Simulation summary

Calculations on ScPt2Ga (space group Cmcm) with r2SCAN yield an average imaginary part of the interband relative permittivity (800–2500 nm) of 24.
With r2SCAN, we obtain for Lu4B3C4 (space group P-1) an average imaginary part of the interband relative permittivity (800–2500 nm) of 10.
Calculations on InAs3 (space group R-3m) with r2SCAN yield an average imaginary part of the interband relative permittivity (800–2500 nm) of 7.3.
Calculations on LaPdAu (space group Cmcm) with r2SCAN yield an average imaginary part of the interband relative permittivity (800–2500 nm) of 28.